{"compound": "TiNbAl", "space_group": "P63/mmc", "method": "DFT-r2SCAN", "3d-projected electron count per Ti site in the occupied bands": 2.9, "centre of gravity of the occupied Ti 3d states with respect to the Fermi energy [eV]": -1.53, "4d-projected electron count per Nb site in the occupied bands": 4.4, "centre of gravity of the occupied Nb 4d states with respect to the Fermi energy [eV]": -1.88, "3p-projected electron count per Al site in the occupied bands": 2.4, "centre of gravity of the occupied Al 3p states with respect to the Fermi energy [eV]": -2.42}
{"compound": "LaBi2O4Se", "space_group": "P4/mmm", "method": "DFT-r2SCAN", "6p-projected electron count per Bi site in the occupied bands": 1.5, "centre of gravity of the occupied Bi 6p states with respect to the Fermi energy [eV]": -3.54, "2p-projected electron count per O site in the occupied bands": 4.9, "centre of gravity of the occupied O 2p states with respect to the Fermi energy [eV]": -2.40, "4p-projected electron count per Se site in the occupied bands": 4.6, "centre of gravity of the occupied Se 4p states with respect to the Fermi energy [eV]": -0.93}
{"compound": "CrPa8S17", "space_group": "C2/m", "method": "DFT-r2SCAN", "3d-projected electron count per Cr site in the occupied bands": 4.7, "centre of gravity of the occupied Cr 3d states with respect to the Fermi energy [eV]": -3.14, "6d-projected electron count per Pa site in the occupied bands": 2.4, "5f-projected electron count per Pa site in the occupied bands": 1.8, "centre of gravity of the occupied Pa 5f states with respect to the Fermi energy [eV]": -1.57, "3p-projected electron count per S site in the occupied bands": 4.4}
{"compound": "Y3IrAl3SnGe", "space_group": "P-6", "method": "DFT-r2SCAN", "4d-projected electron count per Y site in the occupied bands": 2.2, "centre of gravity of the occupied Y 4d states with respect to the Fermi energy [eV]": -2.75, "5d-projected electron count per Ir site in the occupied bands": 8.1, "centre of gravity of the occupied Ir 5d states with respect to the Fermi energy [eV]": -3.24, "3p-projected electron count per Al site in the occupied bands": 2.2, "centre of gravity of the occupied Al 3p states with respect to the Fermi energy [eV]": -3.72}
{"compound": "Sc3CoSn2", "space_group": "Pnma", "method": "DFT-r2SCAN", "3d-projected electron count per Sc site in the occupied bands": 1.9, "centre of gravity of the occupied Sc 3d states with respect to the Fermi energy [eV]": -1.70, "3d-projected electron count per Co site in the occupied bands": 7.9, "centre of gravity of the occupied Co 3d states with respect to the Fermi energy [eV]": -1.91, "5s-projected electron count per Sn site in the occupied bands": 1.4, "centre of gravity of the occupied Sn 5s states with respect to the Fermi energy [eV]": -7.85}
{"compound": "Pt7InGe2Bi2", "space_group": "I4/mmm", "method": "DFT-r2SCAN", "4s-projected electron count per Ge site in the occupied bands": 1.5, "centre of gravity of the occupied Ge 4s states with respect to the Fermi energy [eV]": -8.62, "4p-projected electron count per Ge site in the occupied bands": 2.6, "centre of gravity of the occupied Ge 4p states with respect to the Fermi energy [eV]": -3.48, "6s-projected electron count per Bi site in the occupied bands": 1.9, "centre of gravity of the occupied Bi 6s states with respect to the Fermi energy [eV]": -11.01}
{"compound": "Ca2Ni4InSi3", "space_group": "P-4m2", "method": "DFT-r2SCAN", "3p-projected electron count per Si site in the occupied bands": 3.3, "centre of gravity of the occupied Si 3p states with respect to the Fermi energy [eV]": -3.32}
{"compound": "Li6Pb2O7", "space_group": "P-1", "method": "DFT-r2SCAN", "6s-projected electron count per Pb site in the occupied bands": 0.9, "centroid of the occupied Pb 6s PDOS (E_VBM = 0) [eV]": -6.52, "6p-projected electron count per Pb site in the occupied bands": 0.9, "centroid of the occupied Pb 6p PDOS (E_VBM = 0) [eV]": -2.98, "2p-projected electron count per O site in the occupied bands": 5.1, "centroid of the occupied O 2p PDOS (E_VBM = 0) [eV]": -1.41}
{"compound": "Bi2SnSe4", "space_group": "Cmcm", "method": "r2SCAN+rVV10", "4p-projected electron count per Se site in the occupied bands": 4.6, "centroid of the occupied Se 4p PDOS (E_VBM = 0) [eV]": -2.32}
{"compound": "Ce4RhBr5", "space_group": "C2/m", "method": "r2SCAN+U", "4p-projected electron count per Br site in the occupied bands": 5.3, "centre of gravity of the occupied Br 4p states with respect to the Fermi energy [eV]": -4.88}
{"compound": "NaLiTlBr3", "space_group": "P21/m", "method": "r2SCAN+rVV10", "6s-projected electron count per Tl site in the occupied bands": 1.9, "centroid of the occupied Tl 6s PDOS (E_VBM = 0) [eV]": -3.31, "6p-projected electron count per Tl site in the occupied bands": 0.8, "4p-projected electron count per Br site in the occupied bands": 5.6, "centroid of the occupied Br 4p PDOS (E_VBM = 0) [eV]": -1.54}
{"compound": "C14 YMg2", "space_group": "P63/mmc", "method": "DFT-r2SCAN", "4d-projected electron count per Y site in the occupied bands": 2.4, "centre of gravity of the occupied Y 4d states with respect to the Fermi energy [eV]": -1.12}
{"compound": "TaVO5", "space_group": "P4/n", "method": "DFT-r2SCAN", "5d-projected electron count per Ta site in the occupied bands": 2.3, "centroid of the occupied Ta 5d PDOS (E_VBM = 0) [eV]": -3.55, "3d-projected electron count per V site in the occupied bands": 2.9, "centroid of the occupied V 3d PDOS (E_VBM = 0) [eV]": -3.61, "2p-projected electron count per O site in the occupied bands": 4.8, "centroid of the occupied O 2p PDOS (E_VBM = 0) [eV]": -2.41}
{"compound": "Tl5PSe4Cl2", "space_group": "Amm2", "method": "r2SCAN+rVV10", "3p-projected electron count per Cl site in the occupied bands": 5.4, "centroid of the occupied Cl 3p PDOS (E_VBM = 0) [eV]": -2.67}
{"compound": "Ti4ZnSnC2", "space_group": "P-6m2", "method": "DFT-r2SCAN", "3d-projected electron count per Ti site in the occupied bands": 2.9, "centre of gravity of the occupied Ti 3d states with respect to the Fermi energy [eV]": -2.25, "3d-projected electron count per Zn site in the occupied bands": 10, "centre of gravity of the occupied Zn 3d states with respect to the Fermi energy [eV]": -6.72, "5s-projected electron count per Sn site in the occupied bands": 1.4, "centre of gravity of the occupied Sn 5s states with respect to the Fermi energy [eV]": -7.77}
{"compound": "Cs2CuVSe4", "space_group": "Fddd", "method": "r2SCAN+rVV10", "4p-projected electron count per Se site in the occupied bands": 4.8, "centroid of the occupied Se 4p PDOS (E_VBM = 0) [eV]": -2.30}
{"compound": "InSn2", "space_group": "C2/m", "method": "DFT-r2SCAN", "5s-projected electron count per In site in the occupied bands": 1.4, "centre of gravity of the occupied In 5s states with respect to the Fermi energy [eV]": -4.48, "5p-projected electron count per In site in the occupied bands": 1.7, "centre of gravity of the occupied In 5p states with respect to the Fermi energy [eV]": -3.97, "5s-projected electron count per Sn site in the occupied bands": 1.7, "centre of gravity of the occupied Sn 5s states with respect to the Fermi energy [eV]": -6.53}
{"compound": "Ti4Ru3Pt", "space_group": "Pmmm", "method": "DFT-r2SCAN", "3d-projected electron count per Ti site in the occupied bands": 2.8, "centre of gravity of the occupied Ti 3d states with respect to the Fermi energy [eV]": -3.01, "4d-projected electron count per Ru site in the occupied bands": 7.4, "centre of gravity of the occupied Ru 4d states with respect to the Fermi energy [eV]": -3.34, "5d-projected electron count per Pt site in the occupied bands": 8.9, "centre of gravity of the occupied Pt 5d states with respect to the Fermi energy [eV]": -4.84}
{"compound": "Sc2CuSi", "space_group": "Amm2", "method": "DFT-r2SCAN", "3d-projected electron count per Sc site in the occupied bands": 1.8, "centre of gravity of the occupied Sc 3d states with respect to the Fermi energy [eV]": -1.76, "3d-projected electron count per Cu site in the occupied bands": 9.6, "centre of gravity of the occupied Cu 3d states with respect to the Fermi energy [eV]": -3.58, "3p-projected electron count per Si site in the occupied bands": 3.5, "centre of gravity of the occupied Si 3p states with respect to the Fermi energy [eV]": -2.59}
{"compound": "Gd2MgIrO6", "space_group": "P21/c", "method": "DFT-r2SCAN", "5d-projected electron count per Gd site in the occupied bands": 1.2, "centroid of the occupied Gd 5d PDOS (E_VBM = 0) [eV]": -4.41, "4f-projected electron count per Gd site in the occupied bands": 7.1, "centroid of the occupied Gd 4f PDOS (E_VBM = 0) [eV]": -3.93, "5d-projected electron count per Ir site in the occupied bands": 6.7, "centroid of the occupied Ir 5d PDOS (E_VBM = 0) [eV]": -3.59}
{"compound": "Pr9Ga4", "space_group": "I4/m", "method": "DFT-r2SCAN", "5d-projected electron count per Pr site in the occupied bands": 2.2, "centre of gravity of the occupied Pr 5d states with respect to the Fermi energy [eV]": -1.29, "4s-projected electron count per Ga site in the occupied bands": 1.2, "centre of gravity of the occupied Ga 4s states with respect to the Fermi energy [eV]": -6.00, "4p-projected electron count per Ga site in the occupied bands": 2.2, "centre of gravity of the occupied Ga 4p states with respect to the Fermi energy [eV]": -1.51}
{"compound": "BaNi2Ge2", "space_group": "Pnma", "method": "DFT-r2SCAN", "5p-projected electron count per Ba site in the occupied bands": 6.0, "centre of gravity of the occupied Ba 5p states with respect to the Fermi energy [eV]": -13.84, "3d-projected electron count per Ni site in the occupied bands": 8.9, "centre of gravity of the occupied Ni 3d states with respect to the Fermi energy [eV]": -2.16, "4s-projected electron count per Ge site in the occupied bands": 1.6, "centre of gravity of the occupied Ge 4s states with respect to the Fermi energy [eV]": -8.82}
{"compound": "Sr2Sc2Bi2P", "space_group": "I4/mmm", "method": "r2SCAN+rVV10", "3d-projected electron count per Sc site in the occupied bands": 1.9, "centre of gravity of the occupied Sc 3d states with respect to the Fermi energy [eV]": -2.76, "6s-projected electron count per Bi site in the occupied bands": 1.8, "centre of gravity of the occupied Bi 6s states with respect to the Fermi energy [eV]": -11.33, "6p-projected electron count per Bi site in the occupied bands": 4.5, "centre of gravity of the occupied Bi 6p states with respect to the Fermi energy [eV]": -2.82}
{"compound": "Ca3Co2Ge4", "space_group": "C2/m", "method": "DFT-r2SCAN", "3d-projected electron count per Co site in the occupied bands": 7.9, "centre of gravity of the occupied Co 3d states with respect to the Fermi energy [eV]": -2.07, "4s-projected electron count per Ge site in the occupied bands": 1.6, "centre of gravity of the occupied Ge 4s states with respect to the Fermi energy [eV]": -8.67, "4p-projected electron count per Ge site in the occupied bands": 3.4, "centre of gravity of the occupied Ge 4p states with respect to the Fermi energy [eV]": -2.71}
{"compound": "NiSeO4·H2O", "space_group": "C2/c", "method": "r2SCAN+U", "3d-projected electron count per Ni site in the occupied bands": 8.2, "centroid of the occupied Ni 3d PDOS (E_VBM = 0) [eV]": -2.26, "1s-projected electron count per H site in the occupied bands": 0.4, "centroid of the occupied H 1s PDOS (E_VBM = 0) [eV]": -7.49, "4p-projected electron count per Se site in the occupied bands": 1.4, "centroid of the occupied Se 4p PDOS (E_VBM = 0) [eV]": -5.76}
{"compound": "Sm(NH2SO3)3·2H2O", "space_group": "P-1", "method": "r2SCAN+rVV10", "5d-projected electron count per Sm site in the occupied bands": 1.1, "centroid of the occupied Sm 5d PDOS (E_VBM = 0) [eV]": -4.19, "2p-projected electron count per N site in the occupied bands": 4.2, "centroid of the occupied N 2p PDOS (E_VBM = 0) [eV]": -4.16, "1s-projected electron count per H site in the occupied bands": 0.4, "centroid of the occupied H 1s PDOS (E_VBM = 0) [eV]": -6.52}
{"compound": "VMnCo2", "space_group": "Fm-3m", "method": "DFT-r2SCAN", "3d-projected electron count per V site in the occupied bands": 4.0, "centre of gravity of the occupied V 3d states with respect to the Fermi energy [eV]": -2.30, "3d-projected electron count per Mn site in the occupied bands": 5.7, "centre of gravity of the occupied Mn 3d states with respect to the Fermi energy [eV]": -2.55, "3d-projected electron count per Co site in the occupied bands": 7.8, "centre of gravity of the occupied Co 3d states with respect to the Fermi energy [eV]": -2.50}
{"compound": "Fe3Rh4In", "space_group": "P4/mmm", "method": "DFT-r2SCAN", "3d-projected electron count per Fe site in the occupied bands": 6.4, "centre of gravity of the occupied Fe 3d states with respect to the Fermi energy [eV]": -4.05, "4d-projected electron count per Rh site in the occupied bands": 8.4, "centre of gravity of the occupied Rh 4d states with respect to the Fermi energy [eV]": -3.15, "5s-projected electron count per In site in the occupied bands": 1.2, "centre of gravity of the occupied In 5s states with respect to the Fermi energy [eV]": -7.05}
{"compound": "BaPdAuGaSn", "space_group": "P4/nmm", "method": "DFT-r2SCAN", "5p-projected electron count per Ba site in the occupied bands": 6.0, "centre of gravity of the occupied Ba 5p states with respect to the Fermi energy [eV]": -13.51, "4d-projected electron count per Pd site in the occupied bands": 9.4, "centre of gravity of the occupied Pd 4d states with respect to the Fermi energy [eV]": -3.14, "5d-projected electron count per Au site in the occupied bands": 9.6, "centre of gravity of the occupied Au 5d states with respect to the Fermi energy [eV]": -4.89}
{"compound": "La2SiN3", "space_group": "Cmce", "method": "DFT-r2SCAN", "2p-projected electron count per N site in the occupied bands": 4.2, "centre of gravity of the occupied N 2p states with respect to the Fermi energy [eV]": -4.55}
{"compound": "InAlSb2", "space_group": "P-4m2", "method": "r2SCAN+rVV10", "5s-projected electron count per In site in the occupied bands": 1.1, "centroid of the occupied In 5s PDOS (E_VBM = 0) [eV]": -5.93, "5p-projected electron count per In site in the occupied bands": 1.9, "3p-projected electron count per Al site in the occupied bands": 1.9, "5s-projected electron count per Sb site in the occupied bands": 1.4, "centroid of the occupied Sb 5s PDOS (E_VBM = 0) [eV]": -9.44}
{"compound": "LaIr2Sb2", "space_group": "P4/nmm", "method": "DFT-r2SCAN", "5s-projected electron count per Sb site in the occupied bands": 1.5, "centre of gravity of the occupied Sb 5s states with respect to the Fermi energy [eV]": -10.51, "5p-projected electron count per Sb site in the occupied bands": 3.3, "centre of gravity of the occupied Sb 5p states with respect to the Fermi energy [eV]": -4.35}